Computed values

Formula  Space group  Functional  Remark  Result
monoclinic CsSc₁₃Ti₆Se₁₀S₂₂  P2/m  DFT (PBEsol)  -  cell volume V (Z = 1) 1289 Å³
monoclinic In₇GaP₆As₂  Pm  MACE-MPA-0+D3(BJ) (machine-learned potential)  -  volume of the conventional unit cell 413.5 Å³; number of formula units Z 1; volume per atom 25.85 Å³
Sc2CuAg  P4/mmm  r2SCAN meta-GGA  -  unit-cell volume (4 atoms) 74.08 Å³
hexagonal iron telluride FeTe  P6₃/mmc  r2SCAN meta-GGA  -  cell volume (4 atoms) 83.72 Å³; volume per atom 20.93 Å³
tetragonal lutetium gallium nitride LuGa₄N₅  I4/m  r²SCAN+D3(BJ)-ATM  -  conventional cell volume (20 atoms) 205.2 Å³
rhombohedral Co-Pt-Ni compound Co₂PtNi₂  R3m  SevenNet-l3i5 (machine-learned potential)  -  unit cell volume (hexagonal axes, Z = 3) 181.0 Å³
hexagonal yttrium boride Y₃B  P6₃22  r2SCAN meta-GGA  -  conventional cell volume (8 atoms) 218.3 Å³
NaInBr4  I-4  r2SCAN meta-GGA  -  cell volume V (12 atoms) 473.2 Å³
monoclinic Nb₂W₂SSe₇  Pm  PBE+D3(BJ)  -  unit cell volume 242.0 Å³; number of atoms in the cell 12
monoclinic gallium aluminum oxide Ga₃AlO₆  Cm  DFT (PBEsol)  -  unit cell volume 204.7 Å³; number of atoms in the cell 20
GeSiCSn  R3m  DFT (PBE)  -  unit cell volume (hexagonal axes) 228.3 Å³; number of atoms in the cell 12; volume per atom 19.03 Å³
L10 PtMn  -  optB86b-vdW  doubtful: the run may have ended in a false, metastable or unconverged electronic or spin state  cell volume 28.46 Å³; number of atoms in the cell 2; volume per atom 14.23 Å³